First-principles data

HgP2 (space group R3m) was studied in r2SCAN+rVV10, where its G equals 17.7 GPa, its elastic modulus equals 45.3 GPa, its Poisson coefficient equals 0.28, its ρ equals 6.40 g cm⁻³, its bulk modulus equals 27.9 GPa and its universal anisotropic index equals 12.
Within DFT-r2SCAN, CaLaPd5Ge2 (space group P4/mmm) is found to have a G of 33.8 GPa, an elastic modulus of 91.5 GPa, a Poisson coefficient of 0.36, a ρ of 8.46 g cm⁻³, a bulk modulus of 105 GPa and a universal anisotropic index of 0.41.
TaCuSn2 (space group P4/nmm) was studied in DFT-r2SCAN, where its G equals 44.1 GPa, its elastic modulus equals 118 GPa, its Poisson coefficient equals 0.34, its ρ equals 10.8 g cm⁻³ and its bulk modulus equals 126 GPa.
Within DFT-r2SCAN, Zr6Ni18CuAl14 (space group Pm-3) is found to have a G of 84 GPa and an elastic modulus of 215 GPa.
Within r2SCAN+rVV10, Ag3InAl2Se6 (space group I-4) is found to have a G of 14.2 GPa, an elastic modulus of 39.3 GPa, a Poisson coefficient of 0.39, a ρ of 5.28 g cm⁻³, a bulk modulus of 57.8 GPa and a universal anisotropic index of 0.64.
Within DFT-PBEsol, TiMoC2 (space group R-3m) is found to have a G of 221 GPa and an elastic modulus of 538 GPa.
BaNd2S4 (space group Pnma) was studied in r2SCAN+rVV10, where its G equals 27.7 GPa, its elastic modulus equals 69.3 GPa, its Poisson coefficient equals 0.25, its ρ equals 4.92 g cm⁻³, its bulk modulus equals 38.9 GPa and its universal anisotropic index equals 1.3. Experiment gives it a density of 4.83 g/cm³ (CaFe2O4 type, X-ray density).
Within r2SCAN+rVV10, Sr2GeS4 (space group P21/m) is found to have a G of 18.9 GPa, an elastic modulus of 49.0 GPa, a Poisson coefficient of 0.30, a ρ of 3.59 g cm⁻³, a bulk modulus of 39.6 GPa and a universal anisotropic index of 1.8. When it is measured, the density is 3.56 g/cm³ (monoclinic, calculated from X-ray cell).
Within DFT-r2SCAN, Cu2CdGeSe3S (space group Cm) is found to have a G of 26.0 GPa, an elastic modulus of 69.1 GPa, a Poisson coefficient of 0.33, a ρ of 5.43 g cm⁻³, a bulk modulus of 66.9 GPa and a universal anisotropic index of 0.91.
Within DFT-r2SCAN, AgScS2 (space group C2/m) is found to have a G of 18.4 GPa, an elastic modulus of 50.2 GPa, a Poisson coefficient of 0.37, a ρ of 4.26 g cm⁻³, a bulk modulus of 51.0 GPa and a universal anisotropic index of 6.6.
Within DFT-r2SCAN, Cu2HfGa (space group Fm-3m) is found to have a G of 45.0 GPa, an elastic modulus of 123 GPa, a Poisson coefficient of 0.36, a ρ of 10.8 g cm⁻³, a bulk modulus of 149 GPa and a universal anisotropic index of 1.3.
Sc3ZnN (space group Cmmm) was studied in DFT-r2SCAN, where its G equals 70.7 GPa, its elastic modulus equals 172 GPa, its Poisson coefficient equals 0.22, its ρ equals 4.19 g cm⁻³, its bulk modulus equals 100 GPa and its universal anisotropic index equals 0.37.
Within DFT-r2SCAN, Ti5Al2CN2 (space group R-3m) is found to have a G of 131 GPa and an elastic modulus of 312 GPa.
Y4TiN5 (space group I4/mmm) was studied in DFT-r2SCAN, where its G equals 133 GPa and its elastic modulus equals 319 GPa.
Within DFT-r2SCAN, Pd2Ag3Au4 (space group C2/m) is found to have a G of 34.9 GPa, an elastic modulus of 96.9 GPa, a Poisson coefficient of 0.39, a ρ of 14.6 g cm⁻³, a bulk modulus of 142 GPa and a universal anisotropic index of 1.0.
SrLaAgS3 (space group Pnma) was studied in r2SCAN+rVV10, where its G equals 27.0 GPa, its elastic modulus equals 69.1 GPa, its Poisson coefficient equals 0.28, its ρ equals 4.85 g cm⁻³, its bulk modulus equals 50.6 GPa and its universal anisotropic index equals 0.48.